Computed values

rubidium silver zinc fluoride (Rb2AgZnF6) [No. 139] by r²SCAN → net magnetization 0.0 μB/atom
Ti-Mo-Pd compound Ti4Mo3Pd [No. 47] by r²SCAN → volume per atom 16 Å³/atom
cobalt boride (Co5B16) [No. 51], temp. 600 K by r²SCAN → cubic-to-harmonic force ratio in percent at classical thermal displacements 21, percent of heat-carrying phonon scattering due to four-phonon processes 7, tunnelling contribution as a percentage of thermal conductivity 11
NiSiTe [No. 29], hole-type charge carriers by HSE06 with spin–orbit coupling → maximum PF/τ at 300 K 19 ×10¹⁰ W/(m K² s), maximum PF/τ at 600 K 52 ×10¹⁰ W/(m K² s), maximum PF/τ at 900 K 72 ×10¹⁰ W/(m K² s)
a-ZnO-ZrO2-WO3-Ga2O3 (27.8 mol% ZrO2, 10.3 mol% WO3 and 3.1 mol% Ga2O3, balance ZnO) by r²SCAN (remark: a learned potential made the glass) → total dielectric constant (electronic + ionic) 17.533
palladium copper germanide (Pd8CuGe2) [No. 71] by r²SCAN → magnitude of the Ge quadrupole coupling constant 7.68 MHz, position of the highest-frequency peak in the germanium NQR spectrum 1.27 MHz
Cu-Ag compound Cu3Ag [No. 12] by r²SCAN → zz component of the Ag electric-field-gradient tensor in its principal axis system 0.54 ×10²¹ V/m², EFG asymmetry parameter η at the Ag site 0.22
ZrTiF6 [Fm-3m] by r²SCAN+U → heat of formation -3.8 eV atom⁻¹
Pd-Cu-Zn compound Pd3CuZn2 [No. 123] by r²SCAN → density of states within about 0.2 eV of the Fermi energy 0.268 states/eV per atom, isotropically averaged Drude plasma energy 6.117 eV, in-plane Drude plasma frequency 6.314 eV, free-carrier plasma energy in the c direction 5.702 eV, orientation-averaged ρλ product 11.61 10⁻¹⁶ Ω m², in-plane ρ_0 × λ (⊥ c) 10.27 10⁻¹⁶ Ω m²
A15 V3Sn by rSCAN → density of states within about 0.2 eV of the Fermi energy 1.462 states/eV per atom
MgV4Sb2(PO4)6 [No. 5] by r²SCAN+U → volume per atom 13 Å³/atom
calcium lutetium oxide (CaLu2O4) [No. 63] by r²SCAN → average vibrational frequency of the calcium atoms 211 cm-1, average vibrational frequency of the lutetium atoms 140 cm-1, average vibrational frequency of the oxygen atoms 399 cm-1
thulium [No. 166] by r²SCAN → number of interstitial electrons per formula unit 0.02
magnesium platinum boride (MgPt12B4) [No. 204] by r²SCAN → zz component of the Mg electric-field-gradient tensor in its principal axis system 0.00 ×10²¹ V/m², zz component of the B electric-field-gradient tensor in its principal axis system 0.08 ×10²¹ V/m², EFG asymmetry parameter η at the B site 0.00
NbSi5C4Ge2 [P3m1] by HSEsol → density of states within about 0.4 eV of the Fermi energy 0.236 states/eV per atom
NaEr(SO4)2 [No. 11], temp. 300 K by r²SCAN → cubic-to-harmonic force ratio in percent at classical thermal displacements 12, percent of heat-carrying phonon scattering due to four-phonon processes 20, tunnelling contribution as a percentage of thermal conductivity 17
YAu6In2 [C2/m] by r²SCAN → density of states at the Fermi energy including spin-orbit interaction 0.33 per eV per atom
yttrium platinum boride (Y2Pt8B) [No. 38] by r²SCAN → density of states at the Fermi energy including spin-orbit interaction 0.42 per eV per atom, cohesive energy with SOC 5.87 eV atom⁻¹
Ag2HgGeSe2S2 [Fmm2] by r²SCAN+rVV10 → ΔE_hull 28 meV/atom, atomization energy per atom 3.08 eV atom⁻¹, mass density 6.05 g cm⁻³, formation energy per atom including spin-orbit coupling -0.244 eV atom⁻¹
lithium zirconate [No. 12], (001) surface by r²SCAN (remark: may be polar) → surface formation energy 2.6 J m⁻²
Hf-Au-Ga compound HfAuGa2 [No. 123] by r²SCAN → EFG asymmetry parameter η at the Hf site 0.00, zz component of the Ga electric-field-gradient tensor in its principal axis system 9.19 ×10²¹ V/m², EFG asymmetry parameter η at the Ga site 0.09
calcium plutonium nitride (Ca5Pu3N8) [No. 166] by r²SCAN → 3d-projected local density of states at the Fermi level per eV per calcium atom 0.024, 6d-projected local density of states at the Fermi level per eV per plutonium atom 0.029, 5f-projected local density of states at the Fermi level per eV per plutonium atom 0.58, 2p-projected local density of states at the Fermi level per eV per nitrogen atom 0.038
terbium ruthenium boride (Tb2RuB6) [No. 55] by r²SCAN → bulk elastic modulus 207 GPa
cesium actinium titanium sulfide (CsAcTiS4) [No. 11] by HSE06 → calculated minimum direct energy gap 3.36 eV, calculated band gap including spin-orbit coupling 3.31 eV, calculated lowest direct bandgap including spin-orbit interaction 3.36 eV